When Sc4ZrO(001) surface in C2/c (outermost layer half a plane of O, subsurface Sc) is calculated with r2SCAN, the O surface-atom displacement along the outward normal, referenced to the slab center is -1.06 Å.
When L12 Ni3Pt(110) surface (outermost layer half a plane of Ni, subsurface NiPt) is calculated with r2SCAN, the Ni surface-atom displacement along the outward normal, referenced to the slab center is -0.23 Å.
We ran r2SCAN+rVV10 on the (001) surface of SrBiS2F in P4/nmm (ending in S over Bi) and found that its S surface-atom displacement along the outward normal, referenced to the slab center is -0.10 Å.
When hcp Y(10-10) surface (outermost layer Y, subsurface Y) is calculated with r2SCAN, the Y surface-atom displacement along the outward normal, referenced to the slab center is -0.09 Å.
We ran r2SCAN+rVV10 on C10H20CaN2O8S2(112) surface in P-1 (outermost layer O, subsurface H) and found that its O surface-atom displacement along the outward normal, referenced to the slab center is 0.19 Å.
We ran r2SCAN on BaRh2P2(103) surface in I4/mmm (outermost layer Rh, subsurface P) and found that its Rh surface-atom displacement along the outward normal, referenced to the slab center is -0.27 Å.
When the (013) surface of V6O13 in Fmmm (ending in half a plane of O over O and O) is calculated with r2SCAN, the O surface-atom displacement along the outward normal, referenced to the slab center is 0.21 Å.
We ran r2SCAN on the (01-12) surface of Ba3ZnNb2O9 in P-3m1 (ending in half a plane of O over BaNbO) and found that its O surface-atom displacement along the outward normal, referenced to the slab center is 0.40 Å.
When the (10-10) surface of Na3Ca3AlP4 in P63mc (ending in Ca over 2 Na) is calculated with r2SCAN, the Ca surface-atom displacement along the outward normal, referenced to the slab center is -0.27 Å.
When KGaCr2O8(11-2) surface in C2/m (outermost layer O, subsurface O and 2 O) is calculated with r2SCAN, the O surface-atom displacement along the outward normal, referenced to the slab center is 0.00 Å.
When Sr3W2O9(001) surface in C2/c (outermost layer Sr, subsurface 3 O) is calculated with r2SCAN, the Sr surface-atom displacement along the outward normal, referenced to the slab center is -0.34 Å.
When Sc2ZrO(0001) surface in P63/mmc (outermost layer half a plane of O, subsurface Sc) is calculated with r2SCAN, the O surface-atom displacement along the outward normal, referenced to the slab center is -0.32 Å.
We ran r2SCAN on the (001) surface of Ag3SeF2 in Immm (ending in half a plane of AgSe over AgF) and found that its Se surface-atom displacement along the outward normal, referenced to the slab center is -0.07 Å and its Ag surface-atom displacement along the outward normal, referenced to the slab center is -0.32 Å.
When TaPt3(010) surface in Pmmn (outermost layer half a plane of TaPt, subsurface 2 Pt) is calculated with r2SCAN, the Ta surface-atom displacement along the outward normal, referenced to the slab center is -0.30 Å and the Pt surface-atom displacement along the outward normal, referenced to the slab center is -0.04 Å.
We ran r2SCAN on the (0001) surface of hcp Mg in P63/mmc (ending in Mg over Mg) and found that its Mg surface-atom displacement along the outward normal, referenced to the slab center is 0.01 Å.
We ran r2SCAN on V8Ru(310) surface in I4/mmm (outermost layer 3 V, subsurface V2Ru) and found that its V surface-atom displacement along the outward normal, referenced to the slab center is -0.21 Å.
We ran r2SCAN on the (10-10) surface of Ca3Al3NbSi2O14 in P321 (ending in O over Ca) and found that its O surface-atom displacement along the outward normal, referenced to the slab center is -0.10 Å.
When TaVO4(001) surface in P21/c (outermost layer 2 O, subsurface TaV) is calculated with r2SCAN+U, the O surface-atom displacement along the outward normal, referenced to the slab center is -0.07 Å.
We ran r2SCAN on Ti3Sn2O10(010) surface in Cmm2 (outermost layer 5 O, subsurface Ti6Sn4O10) and found that its O surface-atom displacement along the outward normal, referenced to the slab center is 0.02 Å.
When Hf2Pd(001) surface in I4/mmm (outermost layer half a plane of Pd, subsurface Hf) is calculated with r2SCAN, the Pd surface-atom displacement along the outward normal, referenced to the slab center is -0.30 Å.
When Zr2TiZn3(101) surface in P4/mmm (outermost layer Zn, subsurface Zr) is calculated with r2SCAN, the Zn surface-atom displacement along the outward normal, referenced to the slab center is 0.06 Å.
We ran r2SCAN on Sm3MnGaS7(11-20) surface in P63 (outermost layer Sm, subsurface SmS2) and found that its Sm surface-atom displacement along the outward normal, referenced to the slab center is -0.44 Å.
When WNiP2(10-14) surface in P63/mmc (outermost layer P, subsurface P and W2Ni2) is calculated with r2SCAN, the P surface-atom displacement along the outward normal, referenced to the slab center is 0.02 Å.
When TiTa5C3(10-1) surface in C2/m (outermost layer TiTa2, subsurface Ta6C6) is calculated with r2SCAN, the Ta surface-atom displacement along the outward normal, referenced to the slab center is -0.15 Å and the Ti surface-atom displacement along the outward normal, referenced to the slab center is -0.12 Å.